First-principles data

Formula; Space group; System; Method; Result
Ba1.476Ca1.524SnO; Pm-3m; random alloy; r2SCAN+rVV10; "E_mix 68.5 meV/atom; Ω (regular solution model) 0.457 eV per shared site; ρ 4.87 g/cm^3; (V − V_Vegard)/V_Vegard 1.8 %"
Ca0.267Sc0.733Si; Cmcm, no. 63; disordered solid solution; r2SCAN meta-GGA; "E_mix 65.7 meV/atom; Ω (regular solution model) 0.672 eV per shared site; ρ 3.08 g/cm^3; (V − V_Vegard)/V_Vegard -0.6 %"
V3Se2Te2; C2/m, no. 12; disordered solid solution; r2SCAN meta-GGA; "E_mix 27.6 meV/atom; Ω (regular solution model) 0.193 eV per shared site; total spin moment per atom 0.00 μ_B/atom; ρ 6.14 g/cm^3; (V − V_Vegard)/V_Vegard 0.0 %"
Co2Mn0.25V0.75Al; Fm-3m; random alloy; r2SCAN meta-GGA; "E_mix -17.3 meV/atom; Ω (regular solution model) -0.369 eV per shared site; total spin moment per atom 0.62 μ_B/atom; ρ 7.02 g/cm^3; (V − V_Vegard)/V_Vegard 0.3 %"
Ti1.25Zr3.75Ge3; P63/mcm; random alloy; r2SCAN meta-GGA; "E_mix 28.6 meV/atom; Ω (regular solution model) 0.244 eV per shared site; ρ 6.79 g/cm^3; (V − V_Vegard)/V_Vegard 0.6 %"
Mo0.75Nb1.25O5; C2/c, no. 15; disordered solid solution; r2SCAN meta-GGA; "E_mix 19.9 meV/atom; Ω (regular solution model) 0.296 eV per shared site; total spin moment per atom 0.11 μ_B/atom; ρ 5.35 g/cm^3; (V − V_Vegard)/V_Vegard 0.2 %"
SrY1.25In0.75O4; Pnma, no. 62; disordered solid solution; r2SCAN meta-GGA; "E_mix 15.3 meV/atom; Ω (regular solution model) 0.229 eV per shared site; ρ 5.85 g/cm^3; (V − V_Vegard)/V_Vegard 0.2 %"
AgGa0.75Al0.25Se2; I-42d, no. 122; disordered solid solution; r2SCAN meta-GGA; "E_mix 0.6 meV/atom; Ω (regular solution model) 0.013 eV per shared site; ρ 5.44 g/cm^3; (V − V_Vegard)/V_Vegard 0.0 %"
BiAl0.5Fe0.5O3; R3c, no. 161; disordered solid solution; r2SCAN+U; "E_mix 14.5 meV/atom; Ω (regular solution model) 0.290 eV per shared site; total spin moment per atom 0.00 μ_B/atom; ρ 8.35 g/cm^3; (V − V_Vegard)/V_Vegard 0.5 %"
B0.031Ga0.969P; F-43m, no. 216; disordered solid solution; r2SCAN meta-GGA; "E_mix 17.2 meV/atom; Ω (regular solution model) 1.154 eV per shared site; ρ 4.12 g/cm^3; (V − V_Vegard)/V_Vegard -0.1 %"
Au0.125Cu1.875O; Pn-3m, no. 224; disordered solid solution; r2SCAN meta-GGA; "E_mix -2.3 meV/atom; Ω (regular solution model) -0.059 eV per shared site; ρ 6.78 g/cm^3; (V − V_Vegard)/V_Vegard 0.1 %"
Mn0.75Fe0.25CoP; Pnma; random alloy; r2SCAN meta-GGA; "E_mix 0.8 meV/atom; Ω (regular solution model) 0.013 eV per shared site; total spin moment per atom 0.99 μ_B/atom; ρ 7.17 g/cm^3; (V − V_Vegard)/V_Vegard 0.3 %"